## NdEuCuS3 [Pnma]
DFT-r2SCAN results
C11: 128 GPa
C12: 34.7 GPa
C13: 54.3 GPa
C22: 134 GPa
C23: 48.5 GPa
C33: 110 GPa

## AlNi12Si3 [No. 123], +3% uniaxial strain along [001]
DFT-r2SCAN results
average volume per atom: 11 Å³/atom